DFT results

| Compound | Space group | Functional | Result |
|---|---|---|---|
| Tl2Ra2Cu2HgO8 | I4mm | r2SCAN | unit cell volume 452.7 Å³; number of atoms in the cell 30; volume per atom 15.09 Å³ |
| Na4V5O12 | P-3 | PBE+U | volume of the unit cell 238.1 Å³; number of formula units Z 1 |
| Pb2HfTiO6 | Fm-3m | LDA | conventional cell volume (40 atoms) 504.7 Å³; volume per atom 12.62 Å³ |
| K3Ta(O2)4 | I-42m | r2SCAN | unit cell volume 360.0 Å³; number of atoms in the cell 24 |